First-principles data

Calculations on Br6CdTi [#148] with r2SCAN yield a unit cell volume (hexagonal axes, 24 atoms) of 678.2 Å³.

With r2SCAN, we obtain for MgS8Sc6 [#2] a unit cell volume of 280.9 Å³, a number of atoms in the cell of 15 and a volume per atom of 18.73 Å³.

With r2SCAN, we obtain for Au2O4W [#2] a unit cell volume (Z = 4) of 418.3 Å³.

Calculations on ZnAlPO [P4/nmm] with r2SCAN+rVV10 yield a unit cell volume (Z = 2) of 120.7 Å³ and a volume per atom of 15.09 Å³.

With PBEsol, we obtain for BaTl2 [P6/mmm] (remark: doubtful: it relaxed to a cell whose proportions differ from the given one's by over 8%) a unit cell volume of 98.61 Å³, a number of atoms in the cell of 3 and a volume per atom of 32.87 Å³.

Calculations on AuCdPb8 [#21] with PBEsol yield a unit cell volume (Z = 2) of 574.5 Å³ and a volume per atom of 28.73 Å³.

With PBEsol, we obtain for AuNiPdSn [#156] a unit cell volume (4 atoms) of 70.76 Å³.

With LDA, we obtain for S2Sb2Se [#71] a unit cell volume (10 atoms) of 264.3 Å³ and a volume per atom of 26.43 Å³.

With rev-vdW-DF2, we obtain for TiTe2 [C2/m] a unit cell volume (6 atoms) of 159.0 Å³.

With r2SCAN, we obtain for CN4Ti5 [#166] a unit cell volume (hexagonal axes, 30 atoms) of 288.3 Å³.

Calculations on Be7Cr4Fe [#164] with r2SCAN yield a unit cell volume (Z = 1) of 118.1 Å³.

Calculations on CdCu6O8 [#225] with r2SCAN yield a unit cell volume (Z = 4) of 765.6 Å³.

Calculations on CaCuO8P2Sr [#8] with r2SCAN+U yield a unit cell volume of 352.3 Å³ and a number of atoms in the cell of 26.

With PBE, we obtain for LaMnP [P63/mmc] a unit cell volume (Z = 6) of 373.3 Å³.

With r2SCAN, we obtain for PdPtBi2 [P-3m1] a unit cell volume (4 atoms) of 91.32 Å³ and a volume per atom of 22.83 Å³.

Calculations on GeHgLi2S2Se2 [#5] with PBEsol yield a unit cell volume (16 atoms) of 358.1 Å³.